First-principles data

SnC (space group Imm2) by HSE03 -> volume per atom 16.2 Å³ per atom
CoTa<sub>4</sub>C<sub>2</sub> (space group Cmcm), (1 3 0) surface plane by DFT-r2SCAN -> surface formation energy 2.43 J m-2
tetragonal Sn(100) on an orthorhombic Pd<sub>2</sub>B(101) substrate by r²SCAN+rVV10 -> work of separation per unit area 2.06 J m-2, minimum interfacial distance 2.68 Å, contact potential difference Φ(Sn) − Φ(Pd<sub>2</sub>B) -1.16 eV
CoMnYB<sub>2</sub> (space group I-4m2) by DFT-r2SCAN -> unscreened plasma energy of the conduction electrons 3.96 eV, ħω of the lowest plasmon 18.06 eV, opaque-surface solar absorptance α<sub>sol</sub> 49 %, luminous transmittance T<sub>lum</sub> for a 10 nm thin film 30 %, bandwidth of hyperbolic dispersion 0.00 eV, average interband contribution to Im(ε) in the 800–2500 nm range 21
CuAuRb<sub>2</sub>Se<sub>2</sub> (space group C2/m) by DFT-r2SCAN -> frequency of the lowest Γ-point optical mode (negative values denote imaginary frequencies) 25.76 cm-1, orientationally averaged electronic relative permittivity ε<sub>r</sub>,∞ 4.435, static refractive index n(0) averaged over directions 2.106
YLiMg<sub>2</sub> (space group P4/mmm), 1:1 superlattice by MACE-MPA-0 (machine-learned potential) -> volume per atom 24.3 Å³ per atom
RhZnLaGe<sub>2</sub> (space group I-4m2), neutral Va<sub>Ge</sub> defect, 25-atom cell, chemical potentials of the pure elements by DFT-PBEsol -> formation enthalpy 1.61 eV
InZnScY (space group F-43m), neutral Y<sub>Zn</sub> defect, 32-atom supercell by DFT-PBEsol -> electronic DOS in a window of about ±0.4 eV centered on the Fermi energy 0.883 states/eV per atom